At the r²SCAN with HSE06 band edges level, O vacancy in corundum-type In2O3 in R-3c (in the growth that favours it most) (remark: further charges may be stable) shows a formation energy at the VBM for charge state +2 of -3.76 eV, a formation energy at the VBM for charge state +1 of -1.29 eV and a formation energy at the VBM for charge state 0 of 1.30 eV.
At the r²SCAN+SOC level, AgInSeTe in No. 9 (remark: The undoped crystal's own electrons and holes change the coefficient by 10 μV/K or more up to 10¹⁸ per cm³ at 600 K and up to 10¹⁹ at 900 K, and the second set's often at heavier doping and lower temperature too. Those values, of which some even have their sign reversed, hang on the gap, and on giving electrons and holes the same relaxation time. r2SCAN usually makes a gap too narrow. HSE06 gives these bands a gap of 0.81 eV) shows an intrinsic Seebeck coefficient along the direction of highest electrical conductivity at room temperature of -381 μV/K, an intrinsic Seebeck coefficient along the direction of highest electrical conductivity at 600 K of -236 μV/K, an intrinsic Seebeck coefficient along the direction of highest electrical conductivity at 900 K of -163 μV/K, a Seebeck coefficient α without doping (second most conductive axis, T = 300 K) of -532 μV/K, a Seebeck coefficient α without doping (second most conductive axis, T = 600 K) of -270 μV/K and a Seebeck coefficient α without doping (second most conductive axis, T = 900 K) of -186 μV/K.
At the r2SCAN meta-GGA level, CoGe$_{3}$Pr in No. 107 shows a bare conduction-electron plasma energy E$_{p}$ of 3.54 eV, a minimum Drude plasma frequency over polarization directions of 3.45 eV, a lowest plasmon energy ħω_pl of 16.03 eV, a solar absorptivity of the opaque material of 42 %, a fraction of daylight transmitted by a 10-nm-thick film of 17 % and a spectral width of the hyperbolic regime of 0.00 eV.
According to r²SCAN shifted to the HSE06 gap, AgCsO$_{3}$Si in No. 12 has a refractive index at 589 nm in a direction 12° from the a axis of 1.64, a n(589 nm) at 16° from c of 1.71 and a RI at 589 nm (along b) of 1.76.
According to r²SCAN+rVV10 shifted to the HSE06 gap, CsInP in No. 12 has a RI at 589 nm (close to the ab-plane normal) of 3.06, a RI at 589 nm (along b) of 3.65 and a refractive index at 589 nm in a direction 7° from the a axis of 3.94.
According to HSE06 hybrid DFT, ClNdTe in No. 129 has an intrinsic Seebeck coefficient at 600 K with DOS scattering of -642 μV/K and an intrinsic Seebeck coefficient at 900 K with DOS scattering of -466 μV/K.
At the r²SCAN+U+rVV10 level, Br$_{2}$Cl$_{2}$MnRb$_{2}$ in No. 71 shows a cell volume per atom of 30.4 Å³/atom.
At the r²SCAN+rVV10 level, the (10-12) surface of SrCd2Sb2 in P-3m1 (ending in half a plane of Sr over Cd, from the bulk band edges) shows a surface electron affinity (EA) of 3.06 eV.
According to PET-MAD-S 1.6 (machine-learned potential), Ag$_{6}$Ca$_{3}$Si$_{2}$Sn$_{4}$ in No. 12 has a polycrystalline shear wave velocity of 1.834 km/s and a Debye temperature Θ$_{D}$ from the average sound velocity of 216.8 K.
At the GGA-PBEsol level, MgRuPtAl in F-43m shows a room-temperature resistivity of 3.4 μΩ cm.
At the r²SCAN and r²SCAN+rVV10 level, KZnAs in P-6m2 (remark: signs depend on the cell's orientation) shows a lattice-mediated part of the Pockels coefficient r$_{22}$ of 1.15 pm/V.
According to r2SCAN meta-GGA, CoRhTi$_{4}$ in No. 123 has a Ti 3d PDOS at E$_{F}$ (states/eV/Ti atom) of 0.60, a Co 3d PDOS at E$_{F}$ (states/eV/Co atom) of 0.30 and a Rh 4d PDOS at E$_{F}$ (states/eV/Rh atom) of 0.24.
According to r²SCAN+SOC, N$_{2}$SiSr in No. 122 has a SOC-induced valence-band spin splitting of 0.00 meV and a spin-splitting energy ΔE (CB) of 1 meV.
According to r2SCAN meta-GGA, the (0 1 $\bar{1}$) surface plane of zinc molybdate (ZnMoO$_{4}$) in No. 2 (terminated by O over 2 O) has a surface energy per unit area of 0.32 J/m^2.
At the r²SCAN+rVV10 level, CaSbSe2F in P4/nmm shows a R(450 nm) of 46 %, a R(550 nm) of 43 %, a R(633 nm) of 53 % and a R(650 nm) of 54 %.
At the r2SCAN meta-GGA level, AlCrIrV in No. 216 shows a V 3d PDOS at E$_{F}$ (states/eV/V atom) of 0.63, a Cr 3d PDOS at E$_{F}$ (states/eV/Cr atom) of 0.85, an Ir 5d PDOS at E$_{F}$ (states/eV/Ir atom) of 0.39 and an Al 3p PDOS at E$_{F}$ (states/eV/Al atom) of 0.048.